We ran HSE06 on tetragonal KNaLi2Te2 (space group P4mm) and found that its cell volume V is 166.2 Å³, its number of atoms in the cell is 6 and its volume per atom is 27.71 Å³. When Fe3Ir4Si (space group P-3m1) is calculated with r2SCAN, the cell volume V (Z = 3) is 319.9 Å³. We ran PET-OMat-S (machine-learned potential) on Co2Ge (space group Pnma) and found that its cell volume V (Z = 4) is 139.0 Å³. When rhombohedral Li5Au5Ge2 (space group R-3m) is calculated with r2SCAN, the cell volume V (hexagonal axes) is 595.4 Å³ and the number of atoms in the cell is 36. When rhombohedral InGa4P3As2 (space group R3m) is calculated with PET-OMat-S (machine-learned potential), the cell volume V (hexagonal axes) is 693.6 Å³, the number of formula units Z is 3 and the volume per atom is 23.12 Å³. When rhombohedral GeSiO4 (space group R3) is calculated with r2SCAN, the cell volume V (hexagonal axes) is 1034 Å³, the number of formula units Z is 9 and the volume per atom is 19.15 Å³. When CrMnB (space group C2/m) is calculated with r2SCAN, the cell volume V is 113.8 Å³, the number of atoms in the cell is 12 and the volume per atom is 9.480 Å³. When monoclinic C2H4As4 (space group Cc) is calculated with r2SCAN+D3(BJ), the cell volume V is 626.0 Å³ and the number of atoms in the cell is 40.